First-principles data

hexagonal LaAuSi (P63/mmc, hexagonal) was studied in r²SCAN, where its N_5d(EF) of La in states/(eV·La atom) equals 0.65, its N_4f(EF) of La in states/(eV·La atom) equals 0.045, its N_5d(EF) of Au in states/(eV·Au atom) equals 0.046 and its N_3p(EF) of Si in states/(eV·Si atom) equals 0.18. Electrons as charge carriers in trigonal BaMg2FeH8 (P-3m1, trigonal) was studied in HSE06+SOC, where its S (900 K, doping 1e+18 cm⁻³) equals -702 uV/K, its S (900 K, doping 1e+19 cm⁻³) equals -504 uV/K, its S (900 K, doping 1e+20 cm⁻³) equals -308 uV/K and its S (900 K, doping 1e+21 cm⁻³) equals -128 uV/K. monoclinic Sc3Hf2Zr (P21/m, monoclinic) was studied in r²SCAN, where its N_3d(EF) of Sc in states/(eV·Sc atom) equals 1.11, its N_5d(EF) of Hf in states/(eV·Hf atom) equals 1.25 and its N_4d(EF) of Zr in states/(eV·Zr atom) equals 1.14. tetragonal FeRuPt4Ni4 (P4mm, tetragonal) was studied in PBEsol+DMFT, where its largest persistent d-electron local moment in the paramagnet equals 2.504 μB and its maximum equal-time d-shell moment equals 2.743 μB. trigonal Ac6MnSi2S14 (P3, trigonal) was studied in r2SCAN+rVV10, where its magnitude of the Mn spin magnetic moment with spin-orbit coupling equals 4.38 μB and its net spin magnetisation including spin-orbit coupling equals 5.00 μB per formula unit. rhombohedral NbSeS (R3m, rhombohedral) was studied in r2SCAN+rVV10, where its conduction-band density-of-states effective mass equals 5.7 m_e, its effective density of states in the conduction band at 300 K equals 3.4e+20 cm⁻³, its energy separation to the next conduction band of the same spin equals 0.09 eV, its mh equals 3.1 m_e, its valence-band density-of-states effective mass equals 9.2 m_e and its effective valence band density of states (300 K) equals 7e+20 cm⁻³. monoclinic rubidium strontium phosphate (RbSrPO4) (P21/m, monoclinic) was studied in HSE, where its calculated direct band gap equals 6.56 eV and its calculated band gap including spin-orbit coupling equals 6.55 eV. Within r²SCAN, cubic VW (Fd-3m, cubic) is found to have a volumetric mass density of 13.37 g/cm³, an energy of cohesion of 6.40 eV atom⁻¹ and a DOS at the Fermi level of 0.955 per eV per atom. Within r2SCAN+rVV10, rhombohedral ZnTiF6·6H2O (R-3, rhombohedral) is found to have a formation energy from the elements of -1.78 eV atom⁻¹. Within r²SCAN, orthorhombic Y2FeNiAl4 (Amm2, orthorhombic) is found to have a Drude plasma energy ħΩ_p of 2.94 eV, an rms electron group velocity at EF of 3.24 ×10⁵ m/s, a ρλ of 20.2 ×10⁻¹⁶ Ω m², a lowest Drude plasma frequency of 2.22 eV, a largest principal plasma frequency of 3.43 eV and a resistivity scaling figure of merit ρλ for the best axis of 15.1 ×10⁻¹⁶ Ω m². Within r²SCAN, Li2Cu4S3 (C2/m) is found to have a ΔE_hull of 29 meV per atom, an energy of cohesion of 3.69 eV atom⁻¹ and a volumetric mass density of 4.40 g/cm³. rhombohedral sodium gallate (NaGaO2) (R-3m, rhombohedral) (+2% (0001) biaxial strain) was studied in GGA-PBEsol, where its min. optical phonon freq. at Γ (imag. as negative) equals 163.6 cm⁻¹, its ⟨ε∞⟩ equals 3.655, its n∞ (orientational average) equals 1.912 and its linear birefringence (e-ray index minus o-ray index) equals -0.217. monoclinic Se2F (C2/m, monoclinic) was studied in rVV10, where its average volume per atom equals 19.6 Å³ per atom. The H_O defect (site 1 of 3) in thortveitite-type calcium pyroarsenate (C2/m, monoclinic) (1 of 21 replaced) was studied in HSE, where its a-axis lattice constant equals 7.077 Å, its b equals 9.397 Å, its cell parameter along the c axis equals 4.948 Å and its ΔV/V (per-atom volumes) equals 0.826 %. rhombohedral In5N3As2 (R-3m, rhombohedral) was studied in GGA-PBEsol, where its DOS within ~0.4 eV of EF equals 0.274 states/eV per atom. Within HSE, the Mg_Hf–W_Hf complex in monoclinic hafnia (P21/c, monoclinic) (remark: the host may rearrange around Mg_Hf–W_Hf(+2); shallow levels aren't counted) is found to have a highest stable charge state q_max of 2 e. C15H17ClN2 (P-1) was studied in r2SCAN+rVV10, where its hole band mass in a direction inclined at 2° to [100] equals 3.5 m_e and its hole effective mass mh* at 5° from [001] equals 36 m_e. tetragonal NiRh2 (P4/nmm, tetragonal) was studied in r²SCAN, where its ε2 at 3 eV excluding the intraband (Drude) term equals 15 and its ε2 at 5 eV excluding the intraband (Drude) term equals 4.3. tetragonal ordered Mg0.5Zn0.5Se (P4/mmm, tetragonal) was studied in WC, where its ΘD (elastic) equals 350.2 K. Within PET-OMat-S (machine-learned potential), monoclinic AgAu3Sb (C2/c, monoclinic) is found to have an average volume per atom of 19.5 Å³ per atom. Within AM05, tetragonal Li2MnSiSe4 (I-42m, tetragonal) ((001)-plane biaxial strain: +2.25%, cell clamped out of plane) is found to have a magnetic moment per atom of 0.62 μB per atom. rhombohedral Zr5C3N2 (R-3m, rhombohedral) was studied in GGA-PBEsol, where its average volume per atom equals 12.4 Å³ per atom. Within r²SCAN, orthorhombic Y5ZrIr6 (Cmmm, orthorhombic) is found to have a G of 39.8 GPa, an elastic modulus (E) of 109 GPa, a Poisson's ratio ν of 0.38, a volumetric mass density of 11.9 g/cm³, a bulk modulus −V(∂P/∂V) of 147 GPa and a Ranganathan–Ostoja-Starzewski anisotropy index of 1.1. Within r²SCAN, laurionite-type lead hydroxyiodide is found to have a constant-volume specific heat capacity at 298 K of 0.225 J g⁻¹ K⁻¹.